DFT results

Calculations on LaZn3P3 (space group Pnma) with r2SCAN meta-GGA yield an average Bader charge of La of 1.74 e, an average Bader charge of Zn of 0.62 e and an average Bader charge of P of -1.20 e.